DFT results

Crystal  Symmetry  Functional  Computed energy band gap [eV]
Mg₃YZn₃  P6₃/m, hexagonal  HSE06 hybrid DFT  0.00